{"formula": "C10H12ClNO3S", "sg": "P-1", "xc": "r²SCAN+rVV10", "unit cell volume [Å³]": 561.1, "number of formula units Z": 2}